formula; symmetry; functional; remark; result
PbCo2Sc; Fm-3m; HSE03; doubtful; wavenumber of the lowest-lying optical phonon at the Brillouin zone centre (negative if imaginary) 140.4 cm^-1
TiZnCsOF5; Imma; r²SCAN; -; "Zn quadrupolar coupling constant CQ (absolute value) 11.2 MHz; max. NQR freq. (Zn) 3.22 MHz; Vzz at the Ti nucleus -11.3 ×10²¹ V/m²; η of the EFG at Ti 0.02; Ti quadrupolar coupling constant CQ (absolute value) 67.7 MHz; max. NQR freq. (Ti) 14.5 MHz"